First-principles data

Crystal & Space group & Theory & Remark & Result \\
\hline
trigonal DyGaTe & P3̄m1 & r²SCAN+rVV10 & 4f moments left out & net moment per formula unit 0.00 μB \\
tetragonal Mn₂ZrGe₄O₁₂ & P4/nbm & r²SCAN+U & - & total magnetic moment 0.00 μB/formula unit \\
trigonal Cu₂ZnSnO₄ & P3̄m1 & DFT-PBE & doubtful: the smearing may have much effect on the result & total spin moment 0.00 μB/formula unit \\
AuTlSb & Pna21 & r²SCAN+rVV10 & - & total spin moment per formula unit 0.00 μB \\
V3AlN & Cmcm & DFT-r2SCAN & the magnetic order is undecided & magnetic moment 0.00 μB per formula unit \\
rhombohedral CaFe₄O₈ & R3̄m & DFT-PBEsol & another spin order may be lower & magnetic moment per formula unit 6.00 μB \\
monoclinic Ni₂PtF₈ & C2/m & GAM & not the ground state & magnetic moment 4.00 μB per formula unit \\
Cs5Y3Cr2S10 & P-3m1 & r²SCAN+rVV10 & the magnetic order is undecided & magnetic moment per formula unit 0.00 μB \\
ilmenite-type LiNbO3 & R-3 & DFT-HSE06 & - & magnetic moment 0.00 μB/formula unit \\
tetragonal Cd₄BeTe₅ & I4̄ & r²SCANh & - & net moment 0.00 μB/formula unit \\
rhombohedral Ca₂YN₂ & R3m & DFT-r2SCAN & - & magnetic moment 0.00 μB/formula unit \\
tetragonal BaMnCoAs₂ & I4̄m2 & vdW-DF-C09 & doubtful; other calculations of this phase find no net moment & net magnetic moment per f.u. 1.71 Bohr magnetons \\